We ran r2SCAN+U on BaNiTeO6 in P312 (remark: without LO-TO splitting) and found that its ω_max(Γ) is 696 cm^-1.